Calculated properties

| Compound | Symmetry | Method | Result |
|---|---|---|---|
| GaYH | No. 63 | DFT (r2SCAN) | modulus of rigidity 47 GPa; Young modulus 118 GPa |
| ZnHfCa | No. 129 | DFT (r2SCAN) | cohesion energy calculated with SO coupling 3.31 eV atom⁻¹ |
| Cu2WS4/antimonene bilayer | - | r2SCAN+rVV10 | interlayer binding energy 12.66 meV Å⁻²; interface spacing 3.38 Å; interface dipole energy 0.118 eV |
| PuSm3Rb4S8 | No. 166 | r2SCAN+rVV10 shifted to the HSE06 gap | refractive index at 589 nm (E ⊥ c) 2.25; index of refraction along c at a wavelength of 589 nm 2.09 |